DFT results

compound & symmetry & method & remark & photon energy at which absorption reaches 1 per μm [eV] \\
\hline
Cu$_2$ZnGeTe$_2$S$_2$ & Pmn2$_1$, orthorhombic & r2SCAN with independent particles and HSE06's gap, where absorption reaches 1 per μm & by direct transitions alone, 0.32 eV above the indirect gap & 1.73 \\